Zr2Fe2In intermetallic (Cmmm, no. 65) / DFT-r2SCAN (remark: metallic, and in good metals electrons carry most of the heat) / K/G: 2.24 / vl: 4.80 km s⁻¹ / shear sound velocity: 2.54 km s⁻¹ / average sound speed v_avg: 2.84 km s⁻¹ / θD: 321 K / minimum phonon thermal conductivity: 0.79 W/m-K
rock-salt TmAs / DFT-r2SCAN (remark: metallic, and in good metals electrons carry most of the heat) / K/G: 1.38 / vl: 4.44 km s⁻¹ / shear sound velocity: 2.70 km s⁻¹ / average sound speed v_avg: 2.98 km s⁻¹ / θD: 310 K / minimum phonon thermal conductivity: 0.67 W/m-K
C14H14CdCl2N2O4 (P-1, no. 2) / r²SCAN+rVV10 / K/G: 2.64 / vl: 3.69 km s⁻¹ / shear sound velocity: 1.85 km s⁻¹ / average sound speed v_avg: 2.07 km s⁻¹ / θD: 284 K / minimum phonon thermal conductivity: 0.87 W/m-K
silver copper niobium selenide (AgCu2NbSe4) (P-42m, no. 111) / r²SCAN+rVV10 / K/G: 1.85 / vl: 3.30 km s⁻¹ / shear sound velocity: 1.85 km s⁻¹ / average sound speed v_avg: 2.06 km s⁻¹ / θD: 212 K / minimum phonon thermal conductivity: 0.47 W/m-K
dysprosium aluminum germanide (Dy2AlGe2) (P4/mbm, no. 127) / DFT-r2SCAN (remark: metallic, and in good metals electrons carry most of the heat) / K/G: 1.56 / vl: 4.52 km s⁻¹ / shear sound velocity: 2.66 km s⁻¹ / average sound speed v_avg: 2.94 km s⁻¹ / θD: 319 K / minimum phonon thermal conductivity: 0.72 W/m-K
Ti2NbZn6 intermetallic (P6/mmm, no. 191) / DFT-r2SCAN (remark: metallic, and in good metals electrons carry most of the heat) / K/G: 1.47 / vl: 5.79 km s⁻¹ / shear sound velocity: 3.46 km s⁻¹ / average sound speed v_avg: 3.83 km s⁻¹ / θD: 462 K / minimum phonon thermal conductivity: 1.2 W/m-K
barium copper oxide (BaCu2O2) (I4_1/amd, no. 141) / DFT-r2SCAN / K/G: 3.36 / vl: 4.22 km s⁻¹ / shear sound velocity: 1.95 km s⁻¹ / average sound speed v_avg: 2.19 km s⁻¹ / θD: 257 K / minimum phonon thermal conductivity: 0.70 W/m-K
V9Mn2 intermetallic (C2/m, no. 12) / DFT-r2SCAN (remark: metallic, and in good metals electrons carry most of the heat) / K/G: 3.93 / vl: 6.49 km s⁻¹ / shear sound velocity: 2.83 km s⁻¹ / average sound speed v_avg: 3.19 km s⁻¹ / θD: 409 K / minimum phonon thermal conductivity: 1.2 W/m-K
NaSr3IrO6 (R-3c) / DFT-r2SCAN / K/G: 1.84 / vl: 5.41 km s⁻¹ / shear sound velocity: 3.03 km s⁻¹ / average sound speed v_avg: 3.38 km s⁻¹ / θD: 417 K / minimum phonon thermal conductivity: 1.1 W/m-K
Ti5Nb2Mo2 intermetallic (C2/m, no. 12) / DFT-r2SCAN (remark: metallic, and in good metals electrons carry most of the heat) / K/G: 3.19 / vl: 5.52 km s⁻¹ / shear sound velocity: 2.60 km s⁻¹ / average sound speed v_avg: 2.92 km s⁻¹ / θD: 339 K / minimum phonon thermal conductivity: 0.91 W/m-K
Ba4As2O (P2_1/m, no. 11) / r²SCAN+rVV10 / K/G: 1.95 / vl: 3.01 km s⁻¹ / shear sound velocity: 1.66 km s⁻¹ / average sound speed v_avg: 1.85 km s⁻¹ / θD: 170 K / minimum phonon thermal conductivity: 0.33 W/m-K
strontium tungsten oxide (SrWO4) (P2_1/c, no. 14) / DFT-r2SCAN / K/G: 2.34 / vl: 3.80 km s⁻¹ / shear sound velocity: 1.98 km s⁻¹ / average sound speed v_avg: 2.22 km s⁻¹ / θD: 264 K / minimum phonon thermal conductivity: 0.69 W/m-K
rock-salt BaPo / r²SCAN+rVV10 / K/G: 1.73 / vl: 2.87 km s⁻¹ / shear sound velocity: 1.64 km s⁻¹ / average sound speed v_avg: 1.82 km s⁻¹ / θD: 152 K / minimum phonon thermal conductivity: 0.27 W/m-K
CrMn5Fe2 intermetallic (I4/mmm, no. 139) / DFT-r2SCAN (remark: metallic, and in good metals electrons carry most of the heat) / K/G: 1.53 / vl: 5.43 km s⁻¹ / shear sound velocity: 3.21 km s⁻¹ / average sound speed v_avg: 3.56 km s⁻¹ / θD: 448 K / minimum phonon thermal conductivity: 1.2 W/m-K
C16H12O (P-1, no. 2) / r²SCAN+rVV10 / K/G: 2.14 / vl: 3.65 km s⁻¹ / shear sound velocity: 1.96 km s⁻¹ / average sound speed v_avg: 2.18 km s⁻¹ / θD: 311 K / minimum phonon thermal conductivity: 0.96 W/m-K
BaSrAg intermetallic (C2/m, no. 12) / DFT-r2SCAN (remark: metallic, and in good metals electrons carry most of the heat) / K/G: 1.99 / vl: 2.48 km s⁻¹ / shear sound velocity: 1.36 km s⁻¹ / average sound speed v_avg: 1.51 km s⁻¹ / θD: 128 K / minimum phonon thermal conductivity: 0.23 W/m-K
calcium hafnium oxide (Ca2Hf3O8) (C2/m, no. 12) / DFT-r2SCAN / K/G: 2.30 / vl: 5.43 km s⁻¹ / shear sound velocity: 2.85 km s⁻¹ / average sound speed v_avg: 3.19 km s⁻¹ / θD: 393 K / minimum phonon thermal conductivity: 1.1 W/m-K
titanium germanide (Ti2Ge) (P6_3/mmc, no. 194) / DFT-r2SCAN (remark: metallic, and in good metals electrons carry most of the heat) / K/G: 1.65 / vl: 6.45 km s⁻¹ / shear sound velocity: 3.73 km s⁻¹ / average sound speed v_avg: 4.14 km s⁻¹ / θD: 493 K / minimum phonon thermal conductivity: 1.2 W/m-K
potassium cerium oxide (KCeO2) (R-3m, no. 166) / r²SCAN+U / K/G: 1.80 / vl: 5.12 km s⁻¹ / shear sound velocity: 2.90 km s⁻¹ / average sound speed v_avg: 3.22 km s⁻¹ / θD: 366 K / minimum phonon thermal conductivity: 0.88 W/m-K
mercury chromium oxide (HgCrO4) (Cmcm, no. 63) / DFT-r2SCAN / K/G: 6.66 / vl: 3.18 km s⁻¹ / shear sound velocity: 1.12 km s⁻¹ / average sound speed v_avg: 1.28 km s⁻¹ / θD: 154 K / minimum phonon thermal conductivity: 0.50 W/m-K
Sc2FeZn3 intermetallic (R-3m, no. 166) / DFT-r2SCAN (remark: metallic, and in good metals electrons carry most of the heat) / K/G: 1.80 / vl: 5.29 km s⁻¹ / shear sound velocity: 2.98 km s⁻¹ / average sound speed v_avg: 3.32 km s⁻¹ / θD: 391 K / minimum phonon thermal conductivity: 0.98 W/m-K
hafnium nickel bismuth antimonide (Hf3Ni4Bi2Sb2) (I-42m, no. 121) / DFT-r2SCAN / K/G: 1.75 / vl: 4.37 km s⁻¹ / shear sound velocity: 2.49 km s⁻¹ / average sound speed v_avg: 2.77 km s⁻¹ / θD: 301 K / minimum phonon thermal conductivity: 0.69 W/m-K
MgCu5Al2 (P4/mmm) / DFT-r2SCAN (remark: metallic, and in good metals electrons carry most of the heat) / K/G: 2.22 / vl: 5.57 km s⁻¹ / shear sound velocity: 2.95 km s⁻¹ / average sound speed v_avg: 3.30 km s⁻¹ / θD: 418 K / minimum phonon thermal conductivity: 1.2 W/m-K
Sr3AlTi2O9 (P-3m1) / DFT-r2SCAN (remark: metallic, and in good metals electrons carry most of the heat) / K/G: 1.62 / vl: 8.06 km s⁻¹ / shear sound velocity: 4.70 km s⁻¹ / average sound speed v_avg: 5.21 km s⁻¹ / θD: 685 K / minimum phonon thermal conductivity: 1.9 W/m-K